Compound, Symmetry, Functional, Result
ordered ZnS0.2Te0.8, I-4, r²SCAN, unit cell volume (20 atoms) 530.9 Å³
Sr2IrGa2, C2/m, PET-OMat-S (machine-learned potential), volume of the conventional unit cell 526.2 Å³; number of formula units Z 4
CaZrWO6, P312, PET-OMat-S (machine-learned potential), conventional cell volume 125.9 Å³; number of atoms in the cell 9; volume per atom 13.99 Å³
BaB2ZrO6, R-3, PBEsol, unit cell volume (hexagonal axes) 389.1 Å³; number of formula units Z 3
ordered Hg0.5Zn0.5Se, P-4m2, r2SCAN+rVV10, volume of the conventional unit cell 102.0 Å³; number of atoms in the cell 4
LuBi2O4Br, P4/mmm, r2SCAN+rVV10, volume of the unit cell 134.2 Å³; number of atoms in the cell 8; volume per atom 16.78 Å³
BaSrHfSnO6, P42/mmc, PBEsol, unit cell volume (20 atoms) 278.1 Å³; volume per atom 13.90 Å³
CaMgZr2N4, R3m, r²SCAN, cell volume (hexagonal axes) 313.2 Å³; number of formula units Z 3
C2H14N2Nd2O16S4, P21/c, r2SCAN+rVV10, cell volume V (80 atoms) 812.8 Å³
BaPtSi3, I4mm, r²SCAN, unit cell volume 197.4 Å³; number of formula units Z 2
IrSi5P3, P1, r²SCAN, volume of the unit cell 154.3 Å³; number of atoms in the cell 9; volume per atom 17.15 Å³
KBrF2, R-3m, r²SCAN, "unit cell volume (hexagonal axes, 12 atoms) 286.6 Å³"
Pb2InTaO6, Fm-3m, r2SCAN+rVV10, cell volume 547.2 Å³; number of atoms in the cell 40
Ti4GeSb2, I4/mcm, r²SCAN, cell volume (28 atoms) 532.6 Å³; volume per atom 19.02 Å³
CaPdRuGe2, I-4m2, r²SCAN, unit-cell volume 182.0 Å³; number of atoms in the cell 10; volume per atom 18.20 Å³
Ir5Ag, P4/mmm, r²SCAN, cell volume (Z = 1) 88.71 Å³
K2SnO2, P212121, r²SCAN, cell volume V (20 atoms) 435.0 Å³; volume per atom 21.75 Å³
Ta2SiP, P4mm, PET-OMat-S (machine-learned potential), unit-cell volume (4 atoms) 62.91 Å³; volume per atom 15.73 Å³
TiGe, Pnma, PBEsol, unit cell volume (Z = 4) 124.9 Å³
Ru6Pd5Ni, Immm, PET-OMat-S (machine-learned potential), unit cell volume (24 atoms) 338.6 Å³; volume per atom 14.11 Å³
Ni2SnSb, P-6m2, r²SCAN, conventional cell volume 67.96 Å³; number of formula units Z 1
LiTaRuSi, F-43m, LDA, cell volume (Z = 4) 210.3 Å³
Ba2CuAgC, P4/mmm, MACE-MPA-0 (machine-learned potential), volume of the conventional unit cell (Z = 1) 134.9 Å³
ZrSnO4, Cmmm, SevenNet-l3i5 (machine-learned potential), unit cell volume 156.2 Å³; number of atoms in the cell 12
La2ZnO4, I4/mmm, r2SCAN+rVV10, unit-cell volume (Z = 2) 191.5 Å³; volume per atom 13.68 Å³
NaMnFe3W2O12, R3, r2SCAN+U, "cell volume (hexagonal axes, Z = 3) 721.1 Å³"
LiAg3, Pm-3m, PBEsol+D3(BJ), unit cell volume (4 atoms) 60.70 Å³
alpha-cristobalite silica, P41212, r²SCAN, volume of the conventional unit cell (12 atoms) 171.8 Å³
ordered Sn0.5Ge0.25Si0.25Se2, Cmm2, MACE-MPA-0 (machine-learned potential), volume of the unit cell 618.1 Å³; number of atoms in the cell 24
In7AlN8, Cm, GFN1-xTB (tight binding), cell volume V 535.2 Å³; number of formula units Z 2
CsBiMo2O8 (cesium bismuth molybdate), P2/c, r²SCAN, conventional cell volume (Z = 2) 404.4 Å³
ReRh2, Cmcm, r²SCAN, conventional cell volume (12 atoms) 166.5 Å³